Computed values

Compound  Space group  System  Theory  Remark  Result
BaCdPF  P4/nmm  -  DFT (r2SCAN)  -  incompressibility 53 GPa
monoclinic Ga₂BaGe₂O₈  P2₁/c  Co-for-Ga substitution (Co_Ga), 4e site (0.43, 0.08, 0.73)  r2SCAN with HSE06 band edges  further charges may be stable  unpaired electron count at charge +1 5; unpaired electron count at charge 0 4; unpaired electron count at charge -1 3
P3̄m1 BaMg₂Sb₂(0001) covered by R3̄m Sr₃P₂O₈(0001)  -  -  r2SCAN+rVV10  -  work of separation W_sep 0.668 J/m^2; minimum atom–atom distance between film and substrate 2.11 angstrom; interface dipole (ID) -2.23 eV
monoclinic C₁₅H₁₆N₂O₅  P2₁  -  r2SCAN+rVV10  -  number of electrons in occupied 2p states per C atom 2.8; occupied C 2p band centre relative to the VBM -4.69 eV; number of electrons in occupied 1s states per H atom 0.6; occupied H 1s band centre relative to the VBM -6.03 eV; number of electrons in occupied 2p states per O atom 4.5; occupied O 2p band centre relative to the VBM -3.76 eV
orthorhombic AlScN₂  Pmc2₁  -  DFT (r2SCAN)  -  axial thermal expansivity (1/a)(da/dT) at 300 K 4.6 ppm/°C; thermal expansion coefficient along the b axis at 300 K 3.0 ppm/°C; axial thermal expansivity α_c at 300 K 3.7 ppm/°C
SrMgAgGa2  Imm2  -  DFT (r2SCAN)  -  average atomic basin volume of strontium from Bader analysis 20.1 Å^3; average atomic basin volume of magnesium from Bader analysis 7.6 Å^3; average atomic basin volume of silver from Bader analysis 30.7 Å^3; average atomic basin volume of gallium from Bader analysis 27.0 Å^3
tetragonal PdLa₂BaO₅  P4/mbm  temp. 300 K  DFT (r2SCAN)  -  frequency at 50% cumulative lattice thermal conductivity 66 1/cm; frequency at 90% cumulative lattice thermal conductivity 292 1/cm
orthorhombic AlNaTe₃  Pnma  -  r2SCAN+rVV10  -  heat of formation -0.65 eV per atom
C15 Rh₂Eu  -  -  DFT (r2SCAN)  -  average atomic basin volume of europium from Bader analysis 17.3 Å^3; average atomic basin volume of rhodium from Bader analysis 18.7 Å^3
rhombohedral CuAgBa₂  R3m  biaxial ε_∥ = -1%, (112̄0) plane  hybrid DFT (HSE06)  without LO-TO splitting  top zone-centre optical mode 128 1/cm
orthorhombic Ru₅V₂Si  Pbam  -  DFT (r2SCAN)  -  magnetic moment per atom 0.00 μ_B/atom
zinc-blende CdS  F-43m  -1.5% uniaxial strain along [111]  PET-OMAD-S (machine-learned potential)  -  E_strain 1.085 meV/atom; uniaxial stress (tension positive) -0.937 GPa